DFT results

Ir8Co (space group #139); HSE; unit cell volume (18 atoms) 244.7 Å³
CaYMnZrO6 (space group #9); r²SCAN; volume of the unit cell 966.4 Å³; number of formula units Z 8
SrYMg4Ir2 (space group Amm2); r²SCAN; volume of the conventional unit cell (16 atoms) 360.5 Å³
C13H15NO5 (space group #2); r²SCAN+rVV10; unit cell volume 590.2 Å³; number of atoms in the cell 68